Calculated properties

RhTe in P63/mmc, No. 194 | DFT (r2SCAN) | total magnetic moment: 0.00 μB/formula unit
Cs2FeO4 in Pnma, No. 62 | DFT (r2SCAN) (remark: the magnetic order is undecided) | net magnetic moment: 0.00 μB/formula unit
Bi3SbSe6 in R-3m, No. 166 | r2SCAN+rVV10 | total magnetic moment per formula unit: 0.00 μB
Pt10NiPd in C2/m | DFT (PBEsol) | total spin moment: 0.34 μB/formula unit
Li12PuN6 in R-3, No. 148 | DFT (r2SCAN) | magnetic moment: 0.00 μB per formula unit
LiTh4Sb2Te3 in R-3m, No. 166 | r2SCAN+rVV10 | magnetic moment: 0.00 μB/formula unit
Li2NiNCl in P4/mmm, No. 123 | DFT (r2SCAN) | magnetic moment: 0.00 μB/formula unit
PtSi2O6 in P-1, No. 2 | r2SCAN+rVV10 | magnetic moment per formula unit: 0.00 μB
K2MoO2S2 in C2/c, No. 15 | r2SCAN+rVV10 | magnetic moment per formula unit: 0.00 μB
HfNbTi2O8 in Cmm2, No. 35 | SCAN (remark: another spin order may be lower) | net magnetic moment: 1.00 μB/formula unit
YHfGe2N5 in P-1, No. 2 | DFT (r2SCAN) | total magnetic moment: 0.00 μB per formula unit
Li4CoTiO6 in C2/m, No. 12 | r2SCAN+U | net magnetic moment: 0.00 μB per formula unit
Sr2CoMnO6 in I4/mmm, No. 139 | DFT (r2SCAN) | total magnetic moment: 7.76 μB/formula unit
Ag16PdIn15Te24Se8 in P1 | r2SCAN+rVV10 | magnetic moment: 0.00 μB per formula unit
Li2GeI4 in P-3m1, No. 164 | DFT (r2SCAN) | total spin moment: 0.00 μB/formula unit
Ta2SbO7 in P21, No. 4 | r2SCAN+rVV10 | total spin moment: 0.00 μB per formula unit